Formula, Symmetry, Method, Result
Pb5S4Te, "P3m1, trigonal", r2SCAN meta-GGA, unit cell volume 709.8 Å³; number of formula units Z 2
AlCuNiZr, "F-43m, cubic", WC, unit cell volume (16 atoms) 229.0 Å³; volume per atom 14.31 Å³
AuCaLi, "Cm, monoclinic", DFT (PBEsol), unit cell volume 255.7 Å³; number of atoms in the cell 12; volume per atom 21.31 Å³
CuNd3O, "Cmcm, orthorhombic", r2SCAN meta-GGA, unit cell volume 455.6 Å³; number of formula units Z 4; volume per atom 22.78 Å³
BiI3Rb4Sn, "R3m, rhombohedral", r²SCAN+rVV10, unit cell volume (hexagonal axes) 1207 Å³; number of atoms in the cell 27
ordered Hf0.5Zr0.5GeO4, "Pm, monoclinic", WC, unit cell volume (12 atoms) 131.9 Å³
B3GaSb4, "P-43m, cubic", MS2, unit cell volume 161.8 Å³; number of formula units Z 1
CaCd2Al, Cmcm, r2SCAN meta-GGA, unit cell volume 371.7 Å³; number of formula units Z 4; volume per atom 23.23 Å³
MgRh2Ta, "P4/mmm, tetragonal", PET-OMat-S (machine-learned potential), unit cell volume (4 atoms) 63.76 Å³
silica (SiO2), "C2/c, monoclinic", SevenNet-0 (machine-learned potential), unit cell volume (24 atoms) 378.1 Å³; volume per atom 15.76 Å³
ordered Mg0.25Zn0.75S0.25Te0.25Se0.5, "Pmm2, orthorhombic", r2SCAN meta-GGA, unit cell volume 192.9 Å³; number of atoms in the cell 8
HgSTeZn, "P3m1, trigonal", PBE+D4, unit cell volume 108.1 Å³; number of formula units Z 1
MoGeSi, I4mm, DFT-LDA, unit cell volume (Z = 2) 83.19 Å³
Mg3Se4Zn, "P-43m, cubic", r²SCANh, unit cell volume 202.8 Å³; number of formula units Z 1; volume per atom 25.35 Å³
LaTa2Ge2, I4/mmm, r²SCAN+rVV10, unit cell volume 205.0 Å³; number of formula units Z 2
AlGaP2, P-4m2, PET-MAD-S 1.6 (machine-learned potential), unit cell volume (4 atoms) 81.58 Å³
F4FeIn2, "I4/mmm, tetragonal", r²SCAN+rVV10, unit cell volume (14 atoms) 228.6 Å³
AlB4Mg, "Pbam, orthorhombic", r2SCAN meta-GGA, unit cell volume (Z = 4) 223.2 Å³; volume per atom 9.300 Å³
C2MoSi, "P3m1, trigonal", DFT-LDA, unit cell volume (Z = 2) 89.65 Å³
MoNa4Se5, "P1, triclinic", r2SCAN meta-GGA, unit cell volume (Z = 7) 1835 Å³
AuBaCu, "P63/mmc, hexagonal", r²SCAN+rVV10, unit cell volume (6 atoms) 155.4 Å³
AsGe3Pt2Y2, "Immm, orthorhombic", r2SCAN meta-GGA, unit cell volume 621.1 Å³; number of formula units Z 4
ThOTe, R-3m, r²SCAN+rVV10, unit cell volume (hexagonal axes) 460.8 Å³; number of atoms in the cell 18
GeC, R3m, r2SCAN meta-GGA, unit cell volume (hexagonal axes) 642.8 Å³; number of formula units Z 27